Calculated properties

According to MEAM (force field), Cu3Au-type VPt3 has a Voigt–Reuss–Hill shear modulus of 82.46 GPa, a Young's modulus E in the Hill approximation of 225.6 GPa, an elastic modulus C11 of 359.2 GPa, an elastic modulus C12 of 246.2 GPa, an elastic modulus C44 of 106.3 GPa and a Poisson's ratio (Hill) of 0.368.